amorphous silicon sodium zirconium oxide (Si0.54Na0.3Zr0.16O1.55) was studied in r²SCAN+rVV10 (remark: a learned potential made the glass), where its harmonic phonon specific heat at 500 K equals 0.861 kJ/(kg K) and its harmonic phonon specific heat at 600 K equals 0.904 kJ/(kg K).
Within r²SCAN+rVV10, a-S-Ge-Te (27 at.% Ge and 23 at.% Te, balance S) (remark: a learned potential made the glass) is found to have a harmonic phonon specific heat at 100 K of 0.222 kJ/(kg K), a harmonic phonon specific heat at 150 K of 0.278 kJ/(kg K), a harmonic phonon specific heat at 200 K of 0.313 kJ/(kg K), a harmonic phonon specific heat at 250 K of 0.334 kJ/(kg K), a harmonic phonon specific heat at room temperature of 0.347 kJ/(kg K) and a harmonic phonon specific heat at 400 K of 0.362 kJ/(kg K).
amorphous Ta52Ba19Ti17Nb12 oxide was studied in r²SCAN+rVV10 (remark: a learned potential made the glass), where its harmonic phonon specific heat at 100 K equals 0.153 kJ/(kg K), its harmonic phonon specific heat at 150 K equals 0.219 kJ/(kg K), its harmonic phonon specific heat at 200 K equals 0.270 kJ/(kg K), its harmonic phonon specific heat at 250 K equals 0.309 kJ/(kg K), its harmonic phonon specific heat at room temperature equals 0.338 kJ/(kg K) and its harmonic phonon specific heat at 400 K equals 0.377 kJ/(kg K).
Within r²SCAN+rVV10, amorphous Si55Ca36Mg9 oxide (remark: a learned potential made the glass) is found to have a harmonic phonon specific heat at 100 K of 0.291 kJ/(kg K), a harmonic phonon specific heat at 150 K of 0.447 kJ/(kg K), a harmonic phonon specific heat at 200 K of 0.570 kJ/(kg K), a harmonic phonon specific heat at 250 K of 0.666 kJ/(kg K), a harmonic phonon specific heat at room temperature of 0.743 kJ/(kg K) and a harmonic phonon specific heat at 400 K of 0.855 kJ/(kg K).